crystal; space group; method; remark; result
molybdenum tetraboride; Immm; DFT (PBE); -; "cell volume (Z = 2) 85.14 Å³; volume per atom 8.514 Å³"
MgHgZnTe3; Imm2; MACE-MPA-0 (machine-learned potential); -; cell volume (Z = 2) 406.1 Å³
Mg2ZnO3; P-6m2; r2SCAN meta-GGA; -; "cell volume 133.1 Å³; number of atoms in the cell 12"
CFN; Pmmn; PBEsol+D3(BJ)-ATM; doubtful: it relaxed to a cell whose proportions differ from the given one's by over 8%; "cell volume 103.8 Å³; number of formula units Z 2; volume per atom 17.29 Å³"
O'3-sodium nickel oxide; -; HSE06 hybrid DFT; -; cell volume (Z = 2) 78.32 Å³
TiVCl6; Fdd2; DFT (PBE); -; "cell volume 1616 Å³; number of atoms in the cell 64; volume per atom 25.25 Å³"
Zr2N; R-3m; HSE06 hybrid DFT; -; "cell volume (hexagonal axes) 145.7 Å³; number of formula units Z 3"
AgCr2Te3I; Ima2; r2SCAN meta-GGA; -; "cell volume 790.2 Å³; number of atoms in the cell 28"
RuP; Pnma; r2SCAN+rVV10; -; cell volume (8 atoms) 106.7 Å³
AgZn2AlSe4; I-42m; r2SCAN meta-GGA; -; "cell volume 378.6 Å³; number of atoms in the cell 16; volume per atom 23.66 Å³"
MgCdTe2; Amm2; HSE06 hybrid DFT; -; cell volume (16 atoms) 565.4 Å³
SrZn2O3; Immm; HSE06 hybrid DFT; -; "cell volume 148.4 Å³; number of atoms in the cell 12"